Crystal  Symmetry  Theory  Average electron effective mass [m_e]
C₄H₁₂N₄O₆  #15  r2SCAN+rVV10  5.40